Calculated properties

formula & symmetry & theory & unit-cell volume (36 atoms) [Å³] & volume per atom [Å³] \\
\hline
tetragonal Ba3CoO5 & I4/mcm & r2SCAN+U & 618.1 & 17.17 \\